Calculations on amorphous Al0.77La0.18Si0.05O1.53 with r2SCAN+rVV10 (remark: a learned potential made the glass; this method failed its lab check; its conductivities tend to be low) yield an Allen-Feldman thermal conductivity at 100 K of 0.429 W/m-K, an Allen-Feldman thermal conductivity at 150 K of 0.648 W/m-K, an Allen-Feldman thermal conductivity at 200 K of 0.815 W/m-K, an Allen-Feldman thermal conductivity at 250 K of 0.938 W/m-K, an Allen-Feldman thermal conductivity at 400 K of 1.15 W/m-K and an Allen-Feldman thermal conductivity at 500 K of 1.21 W/m-K. Calculations on amorphous silicon barium magnesium oxynitride (Ba/(Si+Ba+Mg) = 0.28, Mg/(Si+Ba+Mg) = 0.13, N/(N+O) = 0.43) with r2SCAN+rVV10 (remark: a learned potential made the glass; this method failed its lab check; its conductivities tend to be low) yield an Allen-Feldman thermal conductivity at 600 K of 0.787 W/m-K. With r2SCAN+rVV10, we obtain for amorphous Ge0.22Se0.78 (remark: a learned potential made the glass; this method failed its lab check; its conductivities tend to be low) an Allen-Feldman thermal conductivity at 100 K of 0.118 W/m-K, an Allen-Feldman thermal conductivity at 150 K of 0.126 W/m-K, an Allen-Feldman thermal conductivity at 200 K of 0.130 W/m-K, an Allen-Feldman thermal conductivity at 250 K of 0.131 W/m-K, an Allen-Feldman thermal conductivity at 400 K of 0.134 W/m-K and an Allen-Feldman thermal conductivity at 500 K of 0.134 W/m-K. With r2SCAN+rVV10, we obtain for amorphous 64Al2O3–25P2O5–11B2O3 (mol%) (remark: a learned potential made the glass; this method failed its lab check; its conductivities tend to be low) an Allen-Feldman thermal conductivity at 600 K of 1.22 W/m-K.